* Ga3AlPN2As (Pm, monoclinic): rMS-RPBEl volume of the conventional unit cell 127.8 Å³, number of atoms in the cell 8, volume per atom 15.97 Å³
* IrPd6Au2Zn9 (Cmmm, orthorhombic): r2SCAN conventional cell volume 512.6 Å³, number of formula units Z 2, volume per atom 14.24 Å³
* Co6NiTa2V2 (P3m1, trigonal): r2SCAN+rVV10 cell volume 133.6 Å³, number of atoms in the cell 11, volume per atom 12.15 Å³
* C2H8MgN2O4S2 (P2_1/c, monoclinic): r2SCAN+D3(BJ) volume of the unit cell (Z = 2) 456.5 Å³, volume per atom 12.01 Å³
* Ca5OSe4 (I4/mmm, tetragonal): SevenNet-l3i5 (machine-learned potential) unit-cell volume (20 atoms) 488.5 Å³
* (NH4)2Se4 (C2, monoclinic): r2SCAN+rVV10 conventional cell volume (Z = 2) 403.5 Å³
* Cs3KRb2Au3I3 (Cm, monoclinic): r2SCAN unit-cell volume (24 atoms) 1173 Å³
* AgCuNiSn (Pmn2_1, orthorhombic): PBE volume of the conventional unit cell (Z = 2) 123.8 Å³